Computed values

| crystal | space group | case | theory | result |
|---|---|---|---|---|
| Ba2OTe | P4/nmm | Tm on Ba's site, site 2a at 0.75 0.25 0, in the growth that favours it most | r2SCAN+rVV10 with HSE06 band edges | energy of formation for net charge +1 with the electron chemical potential at the VBM -2.10 eV; energy of formation for net charge 0 with the electron chemical potential at the VBM 0.48 eV |
| InPdNiSc | F-43m, cubic | - | r2SCAN | Ni–In nearest-neighbor distance 2.77 angstrom; Sc–Ni nearest-neighbor distance 2.77 angstrom; Sc–Pd nearest-neighbor distance 2.77 angstrom |